Crystal, Space group, Functional, Result
CsLaCdTe3, "Cmcm, No. 63", r2SCAN+rVV10, C11 46.0 GPa; C12 13.1 GPa; C13 9.3 GPa; C22 23.1 GPa; C23 9.1 GPa; C33 55.3 GPa
Fe(CO3)(SO4), "P-1, No. 2", r2SCAN+U+rVV10, C45 0.2 GPa; C46 -0.7 GPa; C56 -0.8 GPa
NiU3O10, "P-1, No. 2", r2SCAN+U, C24 24.5 GPa; C25 -4.4 GPa; C26 -29.8 GPa; C34 30.9 GPa; C35 31.2 GPa; C36 -31.1 GPa
Zn3In2F8, C2/m, r2SCAN+rVV10, C11 19.1 GPa; C12 13.1 GPa; C13 17.3 GPa; C22 66.6 GPa; C23 23.4 GPa; C33 55.0 GPa